| compound | space group | functional | total spin moment [μB per formula unit] |
|---|---|---|---|
| rhombohedral Tl8NpSe6 | R-3, #148 | r²SCAN+rVV10 | 0.00 |
| monoclinic AgMgGaTe3 | Cc, #9 | hybrid DFT (HSE06) | 0.00 |
| monoclinic Li5Mg5Ga2 | C2/m, #12 | DFT (r2SCAN) | 0.00 |
| monoclinic Mg2IrNiO6 | P21/c, #14 | PBE+U | 0.78 |